DFT results

| Crystal | Space group | Functional | Result |
|---|---|---|---|
| CdInAsTe | R3m | r2SCAN | formation energy per atom -0.44 eV/atom |
| Ba-Sr-Ca-Ni compound BaSrCa2Ni | P4/mmm | r2SCAN | magnitude of the Sr quadrupole coupling constant 8.98 MHz; highest pure quadrupole resonance frequency of strontium 1.50 MHz; principal EFG component V_zz at the Ca site -3.31 ×10²¹ V/m²; quadrupole asymmetry parameter for calcium 0.04; magnitude of the Ca quadrupole coupling constant 3.27 MHz; highest pure quadrupole resonance frequency of calcium 0.700 MHz |
| Mg2Ni5AlB2 (magnesium nickel aluminum boride) | P4/mbm | r2SCAN | density of electronic states at ε_F 0.52 per eV per atom |
| Ta2Mo2CN | Imm2 | PBEsol | bulk elastic modulus 285 GPa |